## Li4Mg2ZnCdAs4 (#121)
SCAN results
theoretical electronic band gap: 1.35 eV

## BiInSe3 (R3m), at 300 K
r²SCAN+rVV10 results
lattice contribution to the thermal conductivity: 0.97 W/m-K
κL (isotopically pure): 0.98 W/m-K
lattice thermal conductivity at a grain size of 100 nm: 0.79 W/m-K
thermal diffusivity of the lattice: 0.66 mm²/s
volumetric heat capacity at constant volume: 1.48 MJ/(m³ K)
anharmonic phonon line width in % of frequency (heat-capacity-weighted average): 5.0

## SrAg3Al2 (#191), +3% strain applied along the [0001] axis
HSE06 results
remark: doubtful
strain energy: 7.845 meV atom⁻¹

## Rb2Ni2PdS4 (#69)
r2SCAN results
EFG tensor eigenvalue Vzz for Rb: -3.50 ×10²¹ V/m²
quadrupole asymmetry parameter for rubidium: 0.22
Rb NQCC (absolute value): 11.3 MHz
frequency of the uppermost Rb NQR line: 5.70 MHz
EFG tensor eigenvalue Vzz for Ni: -12.1 ×10²¹ V/m²
quadrupole asymmetry parameter for nickel: 0.45

## ScRhPdGa (#119)
r2SCAN results
electron occupation of the 4s subshell per gallium atom: 1.2
occupied Ga 4s band center relative to the Fermi level: -7.16 eV
electron occupation of the 4p subshell per gallium atom: 2.3
occupied Ga 4p band center relative to the Fermi level: -3.49 eV

## HfTaN3 (R3c)
r2SCAN results
formation energy: -1.51 eV atom⁻¹

## In3CrCl6 (#167)
r²SCAN+U+rVV10 results
average chromium spin moment with its induced spin polarisation included: 3 Bohr magnetons

## HgAl2O4 (I-4)
r2SCAN results
effective mass of holes in the a–b plane: 2.7 m₀
effective hole mass along the crystallographic c axis: 9.4 m₀

## (Ir0.238Rh0.762)2P (#225), random solid solution
r2SCAN results
alloy formation energy relative to the end members: -2.5 meV atom⁻¹
regular solution parameter Ω: -0.021 eV per shared site
volumetric mass density: 11.05 g/cm³
excess volume over the linear Vegard interpolation between end members: 0.0 %

## BaMgGa2Al (#119)
PET-MAD-S 1.6 (machine-learned potential) results
lowest zone-center optical phonon frequency (negative if imaginary): 92.27 cm^-1

## Ba2NiTeO6 (#225)
Boltzmann equation in the hybrid HSE06 results
remark: without scattering by spins
κL anisotropy (max/min) at 300 K from the HSE06 phonon BTE: 1.00
HSE06-BTE phonon thermal conductivity at 300 K, minimised over all directions: 4.96 W/m-K
average κL at 300 K (HSE06, BTE): 4.96 W/m-K

## sillenite-type Bi12TiO20
HSE06 results
theoretical electronic band gap: 3.53 eV
experiment: optical gap = 2.9 eV (sillenite, approximate absorption edge)

## Lu3O8 (#189)
PBEsol+SOC results
DOS within ~0.4 eV of EF: 0.991 states/eV per atom

## ScAs (100) on an InP (100) substrate
r²SCAN+rVV10 with HSE06 band edges results
remark: this method failed a lab check: a barrier's change between two metals on one substrate
n-type Schottky barrier: 0.866 eV
p-type Schottky barrier: 0.516 eV

## Ca2HfZrSb4 (#10)
r2SCAN results
a-axis length: 7.316 Å
cell length b: 4.216 Å
unit-cell parameter c: 7.692 Å
volumetric mass density: 6.174 g/cm³
mean nearest-neighbor separation: 2.990 Å
β angle of the conventional unit cell: 108.4 °

## Ni5V(PO4)6 (#146)
r²SCAN+U shifted to the HSE06 gap results
theoretical excess of the optical onset over the energy gap: 0.00 eV
photon energy at which the direct absorption coefficient reaches 10 μm⁻¹: 1.07 eV
absorption coefficient at 589 nm from direct transitions: 11 per μm
ideal solar cell efficiency η (thickness L = 0.5 μm, direct absorption): 26.5 %